LiMgAlH6 [P321], at 300 K / DFT-r2SCAN / frequency below which heat is carried (50%): 92 cm-1 / frequency below which heat is carried (90%): 163 cm-1
AlAuCaGa2 [Imm2] / DFT-r2SCAN / elastic constant (C11): 132 GPa / elastic constant (C12): 28.0 GPa / elastic constant (C13): 66.2 GPa / elastic constant (C22): 126 GPa / elastic constant (C23): 69.1 GPa / elastic constant (C33): 135 GPa
Al4GaPt [I41/amd] / DFT-r2SCAN / quadrupole coupling size (Al): 7.86 MHz / highest NQR line (Al): 2.15 MHz
ClHgTe [C2/m] / r²SCAN+rVV10 / calculated layer band gap: 1.60 eV / calculated layer least direct gap: 1.61 eV / calculated layer band gap with spin-orbit coupling: 1.56 eV
Br3Cs4H [Cmmm], Te_Br (site 1 of 2), Te doping level: 16.7% / DD-RSH-CAM / calculated gap between filled and empty levels: 3.013 eV / net spin moment of the cell: 1 μB / largest spin moment on one atom: 0.591 μB
Sr6Y2Ga4O15 [C2], electrons / HSE06+SOC / Seebeck coefficient at 300 K (doping 1e+18 per cm³): -378 μV/K / Seebeck coefficient at 300 K (doping 1e+19 per cm³): -190 μV/K / Seebeck coefficient at 300 K (doping 1e+20 per cm³): -57 μV/K
delta-WN [P-6m2] / DFT-HSE06 / lowest optical phonon at the zone centre (negative if imaginary): 488.5 cm⁻¹
AsMgZr [P4/nmm] / DFT-r2SCAN / field gradient Vzz (Mg): 0.63 ×10²¹ V/m² / field gradient's asymmetry (Mg): 0.00 / quadrupole coupling size (Mg): 3.04 MHz / highest NQR line (Mg): 0.911 MHz / field gradient Vzz (Zr): -4.75 ×10²¹ V/m² / field gradient's asymmetry (Zr): 0.00